Calculated properties

We ran r2SCAN+rVV10 on Bi3 Rh1(100) surface (Pnma) (terminated by Bi over Bi, RhBi and Bi) and found that its surface energy is 0.6 J/m².

When Ba1 Ir1 Zr1(100) surface (P4/nmm) (9.3 Å thick film) is calculated with vdW-DF3-opt1, the density of states within about 0.2 eV of the Fermi level is 1.204 states/eV per atom.

We ran r2SCAN+U on PbNpOsO6 (P-31c) and found that its mean Bader charge (Pb) is 1.53 e, its mean Bader charge (Np) is 2.67 e, its mean Bader charge (Os) is 2.32 e and its mean Bader charge (O) is -1.09 e.

When Na1 P1 Zn1 (P4/nmm) is calculated with r2SCAN meta-GGA, the shear modulus is 30 GPa and the Young's modulus is 75 GPa.

We ran r2SCAN meta-GGA on Co2 Y5 Zn1 (I4/mcm) (remark: With all its spins parallel, the crystal lies 55 meV per spin above this order in r2SCAN, which is far more than in the model. So its spins don't follow the model, and none of these values can be relied on) and found that its mean spins within spheres (Co) is 1.27 μB.

When Ag3 Al1 Sr2 Zn4 (P-4m2) is calculated with r2SCAN meta-GGA, the width of hyperbolic range is 0.00 eV and the mean interband ε2 from 800 to 2500 nm is 41.

When Au4 Rh1 Ti1 (Cm) is calculated with r2SCAN meta-GGA, the elastic constant (C44) is 33.4 GPa, the elastic constant (C55) is 42.6 GPa, the elastic constant (C66) is 45.0 GPa, the elastic constant (C15) is 18.3 GPa, the elastic constant (C25) is -13.6 GPa and the elastic constant (C35) is 17.3 GPa.

We ran MACE-MPA-0 (machine-learned potential) on PtCu5Co4 (P3m1) (remark: without LO-TO splitting) and found that its top optical phonon is 236 cm⁻¹.

We ran GGA-PBEsol on In2 Sb4 Sn1 Zn1 (Pmm2) and found that its energy relative to the I-42m order is 15.89 meV/atom.

We ran r2SCAN meta-GGA on SrIrGaAl3 (Pmma) and found that its states at Fermi level with spin-orbit coupling is 0.27 per eV per atom.

When calcio-olivine (Ca2SiO4) is calculated with r2SCAN+U, of the electrons alone, at long wavelengths, the birefringence is 0.018 and the refractive index is 1.680. Measurements on it find a size of the birefringence of 0.012 (γ) and a refractive index of 1.642 (γ (olivine type), at 589 nm, least principal value).

When Zr3NiRhAuAl3 (P-6) is calculated with r2SCAN meta-GGA, the field gradient Vzz (Zr) is 3.78 ×10²¹ V/m², the field gradient's asymmetry (Zr) is 0.04, the quadrupole coupling size (Zr) is 16.1 MHz, the highest NQR line (Zr) is 4.83 MHz, the field gradient Vzz (Ni) is 2.39 ×10²¹ V/m² and the field gradient's asymmetry (Ni) is 0.00.

We ran r2SCAN meta-GGA on Ge1 Ni1 S1 (Pca21) and found that its gap slope with pressure is -3.6 meV/GPa, its calculated gap slope with log volume is 0.45 eV, its calculated least direct gap slope with log volume is 0.41 eV and its hydrostatic bulk modulus is 125 GPa.

We ran r2SCAN+rVV10 on Nb1 O1 (Pm-3m) and found that its bulk modulus is 265 GPa.

We ran r2SCAN meta-GGA on B1 Cu2 Pd3 (Cmmm) and found that its volume is 13 Å³ per atom.

We ran r2SCAN + spin-orbit coupling on Hg1 K2 Na2 P2 (R-3m) and found that its valence spin splitting is 0.00 meV, its valence spin splitting coefficient α is 0.00 eV Å, its conduction spin splitting is 0.00 meV and its conduction spin splitting coefficient α is 0.00 eV Å.